Within r²SCAN, Al2Cu5Pd (Pbam, #55) is found to have a conventional cell volume (Z = 2) of 200.2 Å³ and a volume per atom of 12.51 Å³. Within r²SCANh, O7Ta2Zn2 (C2/m, #12) is found to have a conventional cell volume of 294.1 Å³, a number of formula units Z of 2 and a volume per atom of 13.37 Å³. Within r²SCAN, La11Se8S8 (P-4) is found to have a conventional cell volume (27 atoms) of 716.0 Å³. Ba2NSnSr (P4/mmm, #123) was studied in r²SCAN+rVV10, where its conventional cell volume (5 atoms) equals 158.2 Å³. CeGa2 (P6/mmm, #191) was studied in r²SCAN, where its conventional cell volume (3 atoms) equals 67.92 Å³. Within PBEsol, AlPd3 (Immm, #71) is found to have a conventional cell volume (8 atoms) of 114.6 Å³. Within r²SCAN+rVV10, IrO7Ta2 (C2/c, #15) is found to have a conventional cell volume of 456.8 Å³, a number of formula units Z of 4 and a volume per atom of 11.42 Å³. Within LDA, AgAuCuZn (Pmmm, #47) is found to have a conventional cell volume of 56.15 Å³ and a number of formula units Z of 1. Ge4In2La3 (C2/m, #12) was studied in PBEsol, where its conventional cell volume equals 438.4 Å³ and its number of formula units Z equals 2. C12H10As2Te2 (P1, #1) was studied in HSE06+D3, where its conventional cell volume equals 373.3 Å³ and its number of formula units Z equals 1. Within r²SCAN+rVV10, In2MgTe4 (I-4, #82) is found to have a conventional cell volume (Z = 2) of 493.9 Å³. Within MACE-MPA-0 (machine-learned potential), C2Si2SnTi (P3m1, #156) is found to have a conventional cell volume of 185.6 Å³, a number of formula units Z of 2 and a volume per atom of 15.46 Å³. SmScFe2Si2 (P4/nmm) was studied in r²SCAN, where its conventional cell volume (Z = 2) equals 209.8 Å³. Within r²SCAN, Ba5Mg (P4/mmm, #123) is found to have a conventional cell volume (6 atoms) of 353.7 Å³. Within r²SCAN, O15Sr5Ta4 (P-3m1, #164) is found to have a conventional cell volume (24 atoms) of 321.9 Å³ and a volume per atom of 13.41 Å³. beta-Cs2O4S was studied in r²SCAN, where its conventional cell volume (28 atoms) equals 568.1 Å³. Within r²SCAN, Ba8Cr3N8 (C2/m) is found to have a conventional cell volume of 868.3 Å³, a number of formula units Z of 2 and a volume per atom of 22.85 Å³. In3Pt4Sr2Zn (P-4m2, #115) was studied in r²SCAN, where its conventional cell volume (Z = 1) equals 226.4 Å³. Within LDA, MoO9ReW (P3m1, #156) is found to have a conventional cell volume (12 atoms) of 160.7 Å³. Al2NbNi (P4/mmm, #123) was studied in LDA, where its conventional cell volume equals 55.28 Å³, its number of atoms in the cell equals 4 and its volume per atom equals 13.82 Å³. stannite-type Cu2Se4SnZn was studied in PBEsol, where its conventional cell volume (16 atoms) equals 363.5 Å³. Within r²SCAN, Al6N2P3Sb (Pm, #6) is found to have a conventional cell volume (12 atoms) of 209.4 Å³ and a volume per atom of 17.45 Å³. FeNi2Pd (P4/mmm, #123) was studied in PET-OMat-S (machine-learned potential), where its conventional cell volume equals 49.17 Å³ and its number of atoms in the cell equals 4. AuI3La3 (P21/m, #11) was studied in PBE, where its conventional cell volume equals 535.5 Å³ and its number of formula units Z equals 2.